Zn2GeS4 (#82)
functional: an optimally tuned hybrid (PBE-based)
SR exact-exchange weight from optimal tuning: 28.5 %
spread of the Wannier function used for tuning: 2.00 Å²

lead bismuth scandium oxide (PbBiScO6) (#102)
functional: an optimally tuned hybrid (PBE-based)
SR exact-exchange weight from optimal tuning: 20.3 %
spread of the Wannier function used for tuning: 0.97 Å²